DFT results

Within MGGAC, the (100) surface of CaRu2As2 (I4/mmm) (6.2 Å film) is found to have a theoretical band gap of 0.00 eV.

Within HSE06, CoCrO4·H2O (C2/c, monoclinic) is found to have a theoretical band gap of 2.78 eV.

CuC2O4·3H2O (Pcca, orthorhombic) was studied in HSE06, where its theoretical band gap equals 3.90 eV.

A (001) film of KHgSe (about 7 Å thick, orientation given in the ordered crystal's axes, with cesium in place of the outermost potassium) was studied in HSE06@PBE, where its theoretical band gap equals 1.59 eV.

K2CaZrSe4 (P2/m, monoclinic) was studied in r2SCAN+rVV10, where its theoretical band gap equals 1.04 eV.

ordered Hf0.5Zr0.5SnO4 (Immm, orthorhombic) was studied in PBEsol, where its theoretical band gap equals 2.23 eV.

ordered Mg0.5Cd1.5GeTe1.5Se1.5 (R3m, rhombohedral) was studied in r2SCAN+rVV10, where its theoretical band gap equals 0.97 eV.

SrEu2V2O8 (R-3m, rhombohedral) was studied in HSE06, where its theoretical band gap equals 1.68 eV.

Within SCAN+rVV10, ordered Pb4MgTe0.5S2.5Se2 (Amm2, orthorhombic) is found to have a theoretical band gap of 0.65 eV.

C16H10N4O2 (P-1) was studied in HSE06, where its theoretical band gap equals 3.96 eV.

SrCu3Ge2 (C2/m, monoclinic) was studied in r²SCAN, where its theoretical band gap equals 0.00 eV.

Within HSE06, TiNbRh6Tl4 (Cmmm, orthorhombic) is found to have a theoretical band gap of 0.00 eV.